{"formula": "LiFeHfSnO6", "sg": "R3", "xc": "LDA", "remark": "not the ground state", "magnetic moment [μB per formula unit]": 5.0}
{"formula": "CaMn2Ge2", "sg": "I4/mmm", "xc": "r2SCAN", "magnetic moment [μB per formula unit]": 0.00}
{"formula": "ScInS2", "sg": "P6_3/mmc", "xc": "r2SCAN", "magnetic moment [μB per formula unit]": 0.00}
{"formula": "Cs2SrPbF6", "sg": "R-3", "xc": "r2SCAN", "magnetic moment [μB per formula unit]": 0.00}
{"formula": "NbV15P64", "sg": "C2", "xc": "r2SCAN", "remark": "the magnetic order is undecided", "magnetic moment [μB per formula unit]": 0.11}
{"formula": "sodium metaphosphate", "sg": "P2_1/c", "xc": "r2SCAN", "magnetic moment [μB per formula unit]": 0.00}
{"formula": "YGa3", "sg": "Pm-3m", "xc": "r2SCAN", "magnetic moment [μB per formula unit]": 0.00}
{"formula": "Sc3Mo2Ge3", "sg": "P63/mcm", "xc": "r2SCAN", "magnetic moment [μB per formula unit]": 0.00}